DFT results

Calculations on LiSiBO4 (I-4) with PET-MAD, quasi-harmonic to first order, on a structure that the potential relaxed and DFT didn't yield a mean linear thermal expansivity at room temperature calculated with a machine-learned force field (MLFF) of 9.7 10⁻⁶/K, a mean linear thermal expansion coefficient from 300 to 1000 K predicted by a machine-learning potential of 12.7 10⁻⁶/K, a MLIP-predicted mode-averaged Gruneisen parameter at room temperature of 1.04, an α_V K_T (300 K, ML potential) of 2.62 MPa/K, an a-axis CTE at room temperature (MLIP) of 15.7 10⁻⁶/K and a MLIP-predicted axial thermal expansion coefficient α_b at room temperature of 15.7 10⁻⁶/K.
With r2SCAN+rVV10, we obtain for AlNaTe2 (#33) a pressure coefficient of the mean refractive index of 113.60 10⁻³ per GPa, a highest photoelastic stress coefficient of 74.1 per TPa, a maximum acousto-optical figure of merit n⁶p²/(ρv³) for longitudinal sound waves of 121.06 10⁻¹⁵ s³/kg and a largest Brillouin scattering figure of merit n⁷p²/ρv of 1493.8 10⁻⁹ m² s/kg.
Calculations on F4MnNa (#15) with r2SCAN+U yield a net magnetization of 0.00 μB per atom.
With PBE+D4, we obtain for bismuth-I (remark: doubtful) a DOS near E_F (about ±0.2 eV) of 0.064 states/eV per atom.